DFT results

| crystal | symmetry | theory | elastic modulus C33 [GPa] | elastic modulus C44 [GPa] | Poisson's ratio (Hill) | speed of sound (longitudinal, polycrystalline) [km/s] | polycrystalline transverse sound velocity [km/s] | Debye characteristic temperature from elastic data [K] |
|---|---|---|---|---|---|---|---|---|
| rhombohedral LaRb3Cl6 | R-3 | HISS | 16.00 | 5.92 | 0.327 | 2.804 | 1.422 | 140.5 |